{"formula": "TaTiBaKO6", "sg": "R3m, #160", "xc": "DD-RSH-CAM with spin-orbit coupling", "theoretical excess of the least direct gap over the band gap by DD-RSH-CAM [eV]": 0.00}
{"formula": "H|Si1Ge1|H at +0.27% strain with 19.35×10¹² holes per cm²", "xc": "Quantum ESPRESSO (PBE, charged gate)", "Stark shift of the gap [meV]": -34, "gate voltage [V]": -1.54, "capacitance-equivalent thickness [nm]": 1.77}